Calculated properties

With r²SCAN, we obtain for Ba4PSn (space group P4/mmm, No. 123) a theoretical E_g of 0.00 eV.
Calculations on Cu2InPt3 (space group Cmmm, No. 65) with r²SCAN yield a (ρλ)_max (worst transport axis) of 11.4 ×10⁻¹⁶ Ω m².
Calculations on AuLaSSb (space group R-3m, No. 166) with r2SCAN+rVV10 yield an average interband contribution to Im(ε) in the 800–2500 nm range of 13.
With G0W0+BSE, we obtain for an isolated sheet of PbS2Sn (space group P21/c, No. 14) (layer count 1) an E_b^exc of the direct-exciton ground state of 0.568 eV and an energy of the lowest optically active exciton of 2.195 eV.
Calculations on C10H14MnN8O2 (space group P-1, No. 2) with r2SCAN+rVV10 yield a magnetic ordering temperature in the mean-field approximation of 7.8 K, a Curie–Weiss temperature of -8.0 K, a total magnon bandwidth W_mag of 0.81 meV, a maximum spin wave speed c_max of 0.91 km/s and a minimum spin-wave velocity of 0.05 km/s.
Calculations on In2Ni9W (space group P4/mmm, No. 123) with r²SCAN yield an average volume of tungsten atoms by Bader partitioning of 13.3 Å3, an average volume of nickel atoms by Bader partitioning of 11.7 Å3 and an average volume of indium atoms by Bader partitioning of 14.1 Å3.
Calculations on Co5Ni2Pt2Ru (space group P4mm, No. 99) with GGA-PBEsol yield a volume per atom of 11.9 Å³ per atom.
Calculations on C12H10CoN6O6 (space group P21/c, No. 14) with HSE yield a theoretical 1L band gap of 3.89 eV.
With r2SCAN+rVV10, we obtain for BaLaAuTeS2 (space group Cmcm) (remark: elastically unstable) a density of 6.18 g/cm^3.
Calculations on BeF4LuO4PZn (space group Pmma, No. 51) with r²SCAN yield a density of 5.38 g/cm^3, a decomposition energy ΔE_d (compound minus competing phases) of 53 meV/atom and an atomisation energy per atom of 5.44 eV/atom.
With r²SCAN, we obtain for Au2FePd5 (space group I4/mmm, No. 139) a site-resolved magnetic moment (Fe) of 3.60 μ_B and a site-resolved magnetic moment (Au) of 0.05 μ_B.
With r2SCAN+rVV10, we obtain for SnS2 (space group R-3m) a single-layer ionization energy (IE) of 7.11 eV, an electron affinity (EA) of a single layer of 5.16 eV, an overall nucleus-to-nucleus thickness of the 2D sheet of 2.93 Å, a layer strain upon isolation from the bulk of -0.2 %, a stacking period per layer in the parent crystal of 6.02 Å and a shortest interlayer contact of 3.75 Å.
With r²SCAN, we obtain for CaIr5Zn7 (space group Imm2) a formation energy of -0.30 eV/atom.
Calculations on Au2Sr3 (space group R-3, No. 148) with r²SCAN yield a R(450 nm) of 61 %, a R(550 nm) of 67 %, a R(633 nm) of 69 % and a R(650 nm) of 68 %.
Calculations on a neutral Zr vacancy (12-fold site) in Zr3B4 (space group Immm) (35-atom cell) with r2SCAN+rVV10 yield a density of electronic states g(E) within roughly 0.4 eV on either side of the Fermi level of 0.481 states/eV per atom.
With r²SCAN, we obtain for NiB4 (space group Cm) a wavelength of the dip in reflectivity of 610 nm and a minimum reflectance of the dip of 34 %.
Calculations on AgCdCl3 (space group C2/m, No. 12) with r2SCAN+rVV10 yield an energy above the convex hull of 28 meV/atom, an atomisation energy per atom of 2.79 eV/atom and a density of 4.53 g/cm^3.
With r2SCAN+U+rVV10, we obtain for nickel tetrachloroaluminate (NiAl2Cl8) (space group C2/c, No. 15) an rms displacement u_rms of Ni along [100] at T = 298 K of 0.139 Å, a root-mean-square displacement of nickel atoms along b at 298 K of 0.151 Å, a u_rms,∥c(Ni, 298 K) of 0.112 Å, an rms displacement u_rms of Al along [100] at T = 298 K of 0.140 Å, a root-mean-square displacement of aluminum atoms along b at 298 K of 0.151 Å and a u_rms,∥c(Al, 298 K) of 0.118 Å.
With r2SCAN + spin-orbit coupling, we obtain for electrons as charge carriers in sillimanite (Al2O5Si) (space group Pnma, No. 62) a thermoelectric power at 900 K and a carrier density of 1e+18 cm⁻³ of -528 μV K⁻¹, a thermoelectric power at 900 K and a carrier density of 1e+19 cm⁻³ of -332 μV K⁻¹ and a thermoelectric power at 900 K and a carrier density of 1e+20 cm⁻³ of -151 μV K⁻¹.
Calculations on Pt3Ge2 (space group P-3m1) with GGA-PBEsol (remark: doubtful: the cells may differ in a second way, such as a distortion that only some of them made, so their differences needn't come from the stated change) yield a bulk resistivity × MFP, c direction of 12.44 10⁻¹⁶ Ω m².
With r²SCAN, we obtain for the Cl_i defect in amorphous WO3 (average over sites) (remark: the same calculation in HSE06 failed its lab check; a learned potential made the glass) a (+/0) CTL above the VBM of 1.71 eV, a (0/-) CTL above the VBM of 0.62 eV and a (+/-) CTL above the VBM of 1.17 eV.
Calculations on Si-wadeite (potassium tetrasilicate) with HSE yield a theoretical direct band gap of 6.99 eV.
Calculations on La2Cu2GeSi (space group P-6m2) with r²SCAN yield a La-5d N(E_F) per eV per La atom of 0.45, a La-4f N(E_F) per eV per La atom of 0.024, a Cu-3d N(E_F) per eV per Cu atom of 0.048, a Ge-4s N(E_F) per eV per Ge atom of 0.002, a Ge-4p N(E_F) per eV per Ge atom of 0.14 and a Si-3p N(E_F) per eV per Si atom of 0.11.
Calculations on the Cl_O defect in scheelite-type zirconium orthosilicate with HSE (remark: further charges may be stable) yield a (+/0) CTL above the VBM of 5.33 eV and a (+/0) CTL below the CBM of 0.65 eV.